DFT results

* YSi₃N₅ [P2₁, #4]: DFT-PBE ρ 3.69 g/cm3, signed distance to the hull of all other phases (positive above) 185 meV/atom, cohesive energy 5.97 eV/atom
* Cu₂CrO₄ [I4₁/amd, #141]: DFT-PBE ρ 4.16 g/cm3, signed distance to the hull of all other phases (positive above) 22 meV/atom, cohesive energy 4.56 eV/atom
* CuSe₂O₅ [C2/c, #15]: DFT (r2SCAN) ρ 4.39 g/cm3, signed distance to the hull of all other phases (positive above) -17 meV/atom, cohesive energy 3.67 eV/atom
* Ti₂GeC MAX phase: DFT (r2SCAN) ρ 5.63 g/cm3, signed distance to the hull of all other phases (positive above) -9 meV/atom, cohesive energy 6.10 eV/atom, DOS(EF) 0.39 per eV per atom; vs expt.: density 5.68 g/cm³ (theoretical density from lattice parameters)
* LuAgF₄ [P4/nbm, #125]: DFT (r2SCAN) ρ 7.15 g/cm3, signed distance to the hull of all other phases (positive above) 32 meV/atom, cohesive energy 5.08 eV/atom
* MnSiN₂ [Pna2₁, #33]: DFT (r2SCAN) ρ 4.31 g/cm3, cohesive energy 5.41 eV/atom; vs expt.: density 4.22 g/cm³ (β-NaFeO2 type, directly measured, not X-ray)
* Tl₂Au₂ThTe₄ [I-42d, #122]: r2SCAN+rVV10 ρ 9.72 g/cm3, cohesive energy 3.74 eV/atom
* InSiS₃ [R-3, #148], nonmagnetic calculation: DFT (r2SCAN) ρ 3.48 g/cm3, cohesive energy 3.91 eV/atom
* PbCl₂ [Fm-3m, #225]: DFT-PBEsol ρ 5.575 g/cm3, mean NN distance 2.996 Å, cell length a 6.920 Å, average of the 8 shortest interatomic distances from the Pb site 2.996 Å; vs expt.: PbCl2 (orthorhombic, Pnma): density 5.98 g/cm³ (298 K)
* defect chalcopyrite ZnAl₂Te₄: r2SCAN+rVV10 ρ 4.91 g/cm3, signed distance to the hull of all other phases (positive above) -24 meV/atom, cohesive energy 3.29 eV/atom; vs expt.: density 4.95 g/cm³ (defect chalcopyrite (uncertain))
* CrB2 [P63/mmc]: DFT-PBE ρ 5.01 g/cm3, signed distance to the hull of all other phases (positive above) 145 meV/atom, cohesive energy 5.82 eV/atom, DOS(EF) 0.17 per eV per atom; vs expt.: CrB2 (P6/mmm): density 5.22 g/cm³ (pycnometry)
* Ca₂Pt₂Cd [Immm, #71]: DFT (r2SCAN) ρ 8.69 g/cm3, signed distance to the hull of all other phases (positive above) -25 meV/atom, cohesive energy 4.21 eV/atom, DOS(EF) 0.41 per eV per atom
* Bi₂TeCl [R-3m, #166]: r2SCAN+rVV10 ρ 7.16 g/cm3, signed distance to the hull of all other phases (positive above) 21 meV/atom, cohesive energy 2.74 eV/atom
* MgCu2-type ZrV₂: DFT (r2SCAN) ρ 6.28 g/cm3, signed distance to the hull of all other phases (positive above) 63 meV/atom, cohesive energy 4.95 eV/atom, DOS(EF) 1.42 per eV per atom; vs expt.: density 6.4 g/cm³
* AlB2-type VB2 [P6/mmm]: DFT (r2SCAN) ρ 5.18 g/cm3, cohesive energy 6.46 eV/atom, DOS(EF) 0.39 per eV per atom; vs expt.: density 5.07 g/cm³ (hexagonal, theoretical density), cohesive energy 438.2 kcal/mol (derived from the formation enthalpy)
* BaMg₂Sb₂ [I4/mmm, #139]: r2SCAN+rVV10 ρ 4.68 g/cm3, signed distance to the hull of all other phases (positive above) 37 meV/atom, cohesive energy 3.21 eV/atom; vs expt.: BaMg2Sb2 (Al2CaSi2 type, P-3m1): density 4.47 g/cm³ (X-ray density)
* GaVO4 [I-4]: DFT-PBE ρ 2.44 g/cm3, signed distance to the hull of all other phases (positive above) -42 meV/atom, cohesive energy 5.56 eV/atom
* NH₄Cl [F-43m, #216]: DFT-PBE ρ 0.88 g/cm3, cohesive energy 3.26 eV/atom; vs expt.: NH4Cl (sal ammoniac, Pm-3m): density 1.53 g/cm³; NH4Cl (solid, Pm-3m): cohesive energy 1780 kJ/mol (standard enthalpy of atomization)
* CsNiO2 [I-42d]: r2SCAN+U ρ 5.27 g/cm3
* Ta₃Ni₂C₃ [I4/mmm, #139]: DFT (r2SCAN) ρ 12.60 g/cm3, cohesive energy 7.48 eV/atom, DOS(EF) 0.43 per eV per atom
* PbBi₂O₆ [P-31m, #162]: r2SCAN+rVV10 ρ 8.44 g/cm3, signed distance to the hull of all other phases (positive above) 89 meV/atom, cohesive energy 3.85 eV/atom
* Co₂OCl₂ [Fddd, #70]: r2SCAN+U+rVV10 ρ 4.24 g/cm3, signed distance to the hull of all other phases (positive above) 94 meV/atom
* Ba4LaSbSe4 [P4/nmm]: DFT-PBE ρ 5.12 g/cm3, signed distance to the hull of all other phases (positive above) 13 meV/atom, cohesive energy 4.40 eV/atom, DOS(EF) 0.01 per eV per atom
* CdZnF₄ [I4₁/amd, #141]: DFT (r2SCAN) ρ 6.01 g/cm3, signed distance to the hull of all other phases (positive above) 89 meV/atom, cohesive energy 3.44 eV/atom